Calculated properties

r²SCAN gives Sc5Co4Ir intermetallic (P4/mmm) (remark: metallic, and in good metals electrons carry most of the heat) a bulk over shear modulus of 1.60, a longitudinal sound speed of 5.49 km/s, a transverse sound speed of 3.21 km/s, a mean sound speed of 3.56 km/s, a Debye temperature of 423 K and a minimum lattice thermal conductivity of 1.1 W/(m K). r²SCAN gives barium gold plutonium sulfide (BaAuPuS3) (Cmcm) an electrons per atom (filled shells, Ba 5p) of 6.0, a band centre from the valence band top (filled shells, Ba 5p) of -13.79 eV, an electrons per atom (filled shells, Au 5d) of 9.5, a band centre from the valence band top (filled shells, Au 5d) of -4.71 eV, an electrons per atom (filled shells, Pu 6d) of 2.2 and an electrons per atom (filled shells, Pu 5f) of 5.4.